r2SCAN meta-GGA gives BaSr3 in Pmmm an elastic tensor component C44 of 11.3 GPa, an elastic tensor component C55 of 2.2 GPa and an elastic tensor component C66 of 11.7 GPa. r2SCAN meta-GGA gives Yb2Cr2C3 in C2/m an elastic tensor component C11 of 261 GPa, an elastic tensor component C12 of 81.0 GPa, an elastic tensor component C13 of 69.4 GPa, an elastic tensor component C22 of 171 GPa, an elastic tensor component C23 of 95.5 GPa and an elastic tensor component C33 of 235 GPa. r2SCAN meta-GGA gives Pd7Cu2 in C2/m an elastic tensor component C46 of 0.4 GPa. r2SCAN meta-GGA predicts that FeNi5Al6 in Cmmm has an elastic tensor component C44 of 137 GPa, an elastic tensor component C55 of 137 GPa and an elastic tensor component C66 of 55.5 GPa. r2SCAN meta-GGA predicts that ZnTiSiO5 in Cc has an elastic tensor component C46 of -1.7 GPa. r2SCAN meta-GGA gives chalcopyrite CuGaS2 an elastic tensor component C11 of 118 GPa, an elastic tensor component C12 of 68.9 GPa, an elastic tensor component C13 of 70.5 GPa, an elastic tensor component C33 of 120 GPa, an elastic tensor component C44 of 54.3 GPa and an elastic tensor component C66 of 54.8 GPa. r2SCAN meta-GGA predicts that Zr2Fe3Ru in P6_3/mmc has an elastic tensor component C11 of 243 GPa, an elastic tensor component C12 of 115 GPa, an elastic tensor component C13 of 96.8 GPa, an elastic tensor component C33 of 286 GPa and an elastic tensor component C44 of 68.1 GPa. r2SCAN meta-GGA predicts that TmWO4Br in P-1 has an elastic tensor component C11 of 105 GPa, an elastic tensor component C12 of 31.6 GPa, an elastic tensor component C13 of 43.7 GPa, an elastic tensor component C22 of 140 GPa, an elastic tensor component C23 of 30.3 GPa and an elastic tensor component C33 of 125 GPa. r2SCAN meta-GGA gives Y4Sc2C3S3 in C2/c an elastic tensor component C44 of 72.2 GPa, an elastic tensor component C55 of 72.8 GPa, an elastic tensor component C66 of 80.0 GPa, an elastic tensor component C15 of -0.3 GPa, an elastic tensor component C25 of -0.2 GPa and an elastic tensor component C35 of 0.4 GPa. r2SCAN meta-GGA predicts that La6Mg2CO in Fm-3m has an elastic tensor component C11 of 96.8 GPa, an elastic tensor component C12 of 32.7 GPa and an elastic tensor component C44 of 31.6 GPa. r2SCAN+U predicts that ZnV2O4 in P1 has an elastic tensor component C11 of 283 GPa, an elastic tensor component C12 of 138 GPa, an elastic tensor component C13 of 138 GPa, an elastic tensor component C22 of 290 GPa, an elastic tensor component C23 of 138 GPa and an elastic tensor component C33 of 306 GPa. r2SCAN meta-GGA predicts that SrRu2C2 in Fddd has an elastic tensor component C44 of 60.0 GPa, an elastic tensor component C55 of 95.3 GPa and an elastic tensor component C66 of 84.7 GPa. r2SCAN meta-GGA predicts that Sc2Pd3Ge2 in C2/m has an elastic tensor component C44 of 63.6 GPa, an elastic tensor component C55 of 49.2 GPa, an elastic tensor component C66 of 51.6 GPa, an elastic tensor component C15 of 10.7 GPa, an elastic tensor component C25 of 20.8 GPa and an elastic tensor component C35 of -10.3 GPa. r2SCAN meta-GGA predicts that NbNi4Zn5 in P4/mmm has an elastic tensor component C11 of 189 GPa, an elastic tensor component C12 of 162 GPa, an elastic tensor component C13 of 159 GPa, an elastic tensor component C33 of 170 GPa, an elastic tensor component C44 of 125 GPa and an elastic tensor component C66 of 96.1 GPa. r2SCAN meta-GGA predicts that Ba4CaZr5O15 in P4/mmm has an elastic tensor component C11 of 320 GPa, an elastic tensor component C12 of 87.4 GPa, an elastic tensor component C13 of 83.0 GPa, an elastic tensor component C33 of 324 GPa, an elastic tensor component C44 of 73.2 GPa and an elastic tensor component C66 of 87.3 GPa. r2SCAN meta-GGA predicts that BaCuZn2F8 in P-1 has an elastic tensor component C11 of 60.6 GPa, an elastic tensor component C12 of 29.3 GPa, an elastic tensor component C13 of 37.9 GPa, an elastic tensor component C22 of 68.8 GPa, an elastic tensor component C23 of 36.5 GPa and an elastic tensor component C33 of 90.8 GPa. r2SCAN meta-GGA predicts that CuPd3Se6 in R3 has an elastic tensor component C15 of 5.6 GPa. r2SCAN meta-GGA predicts that Ag3(PF6)Cl2 in C2/m has an elastic tensor component C44 of 9.6 GPa, an elastic tensor component C55 of 5.1 GPa, an elastic tensor component C66 of 8.5 GPa, an elastic tensor component C15 of 4.3 GPa, an elastic tensor component C25 of 1.9 GPa and an elastic tensor component C35 of 5.2 GPa. r2SCAN meta-GGA gives Sc4SiS2 in Cmcm an elastic tensor component C44 of 40.8 GPa, an elastic tensor component C55 of 55.6 GPa and an elastic tensor component C66 of 82.5 GPa. r2SCAN meta-GGA gives RuRhCuGe in F-43m an elastic tensor component C11 of 334 GPa, an elastic tensor component C12 of 185 GPa and an elastic tensor component C44 of 113 GPa. r2SCAN+rVV10 predicts that C14H11NO2 in P-1 has an elastic tensor component C11 of 23.0 GPa, an elastic tensor component C12 of 8.8 GPa, an elastic tensor component C13 of 12.6 GPa, an elastic tensor component C22 of 25.9 GPa, an elastic tensor component C23 of 13.5 GPa and an elastic tensor component C33 of 19.9 GPa. r2SCAN meta-GGA gives YTi2Sn in Cmcm an elastic tensor component C44 of 57.9 GPa, an elastic tensor component C55 of 96.0 GPa and an elastic tensor component C66 of 58.3 GPa. r2SCAN meta-GGA predicts that Sc2HfRh4Zn in R-3m has an elastic tensor component C11 of 263 GPa, an elastic tensor component C12 of 126 GPa, an elastic tensor component C13 of 122 GPa, an elastic tensor component C33 of 263 GPa, an elastic tensor component C44 of 64.5 GPa and an elastic tensor component C14 of -2.2 GPa. r2SCAN+U predicts that Na3FeO3 in P21/c has an elastic tensor component C46 of -4.5 GPa.